Simulation summary

r2SCAN+U gives Fe2InSnO6 (P1) an energy above hull of 39 meV/atom, a density of 6.37 g/cm³ and a formation energy with spin-orbit coupling of -1.754 eV/atom. r2SCAN+rVV10 gives PbSe2 (I4/mcm) a nearest neighbours (Se–Se) of 2.37 Å and a nearest neighbours (Pb–Se) of 3.18 Å. DFT-HSE06 predicts that Na2Li3CoO4 (Pnnm) has a theoretical least direct gap of 3.30 eV. DFT-HSE06 gives GeO2 (Pbcn) a formation energy of -1.68 eV/atom. In experiments on GeO2 (phase not stated), the formation enthalpy is -580 kJ/mol (298 K).